Q: What does r2SCAN+U give for Ba4UTi3O12 in I4/mmm?
A: The mean Bader basin volume (Ba) is 21.5 Å³, the mean Bader basin volume (U) is 14.1 Å³, the mean Bader basin volume (Ti) is 7.4 Å³ and the mean Bader basin volume (O) is 13.0 Å³.

Task: estimate the r2SCAN+rVV10 result for C16H16Cl2GaNO3 in No. 2.
Answer: mean Bader basin volume (N) 13.4 Å³, mean Bader basin volume (H) 6.5 Å³, mean Bader basin volume (Ga) 9.6 Å³, mean Bader basin volume (C) 10.0 Å³, mean Bader basin volume (O) 13.7 Å³ and mean Bader basin volume (Cl) 31.3 Å³

Task: estimate the r2SCAN+rVV10 result for Na2CaIrCl8 in No. 10.
Answer: mean Bader basin volume (Na) 9.1 Å³, mean Bader basin volume (Ca) 13.7 Å³, mean Bader basin volume (Ir) 14.1 Å³ and mean Bader basin volume (Cl) 31.2 Å³

Q: What does r2SCAN+rVV10 give for CsTl2Bi in No. 59?
A: The mean Bader basin volume (Cs) is 40.1 Å³, the mean Bader basin volume (Tl) is 36.1 Å³ and the mean Bader basin volume (Bi) is 44.0 Å³.

Task: estimate the r2SCAN meta-GGA result for Sr3Cu2TaO9 in P-3m1.
Answer: mean Bader basin volume (Sr) 15.4 Å³, mean Bader basin volume (Cu) 7.1 Å³, mean Bader basin volume (Ta) 8.7 Å³ and mean Bader basin volume (O) 12.0 Å³

Task: estimate the r2SCAN meta-GGA result for LiBaErS3 in No. 63.
Answer: mean Bader basin volume (Li) 3.2 Å³, mean Bader basin volume (Ba) 26.5 Å³, mean Bader basin volume (Er) 14.8 Å³ and mean Bader basin volume (S) 31.7 Å³

Q: What does r2SCAN meta-GGA give for Zr6MnGa2 in No. 189?
A: The mean Bader basin volume (Zr) is 18.3 Å³, the mean Bader basin volume (Mn) is 22.1 Å³ and the mean Bader basin volume (Ga) is 25.2 Å³.

Task: estimate the r2SCAN meta-GGA result for YRhO3 in No. 62.
Answer: mean Bader basin volume (Y) 11.7 Å³, mean Bader basin volume (Rh) 11.7 Å³ and mean Bader basin volume (O) 11.2 Å³

Task: estimate the r2SCAN meta-GGA result for Ag2TiV2Se6 in C2/m.
Answer: mean Bader basin volume (Ag) 19.0 Å³, mean Bader basin volume (Ti) 9.8 Å³, mean Bader basin volume (V) 10.6 Å³ and mean Bader basin volume (Se) 27.0 Å³

Q: What does r2SCAN meta-GGA give for Mg5Pd3Zn in No. 193?
A: The mean Bader basin volume (Mg) is 6.1 Å³, the mean Bader basin volume (Pd) is 33.4 Å³ and the mean Bader basin volume (Zn) is 20.4 Å³.

Q: What does r2SCAN+rVV10 give for Pb2Pa2Se7 in No. 44?
A: The mean Bader basin volume (Pb) is 24.8 Å³, the mean Bader basin volume (Pa) is 19.8 Å³ and the mean Bader basin volume (Se) is 27.8 Å³.

Task: estimate the r2SCAN meta-GGA result for ScIr3B2 in P6/mmm.
Answer: mean Bader basin volume (Sc) 11.3 Å³, mean Bader basin volume (Ir) 17.7 Å³ and mean Bader basin volume (B) 6.4 Å³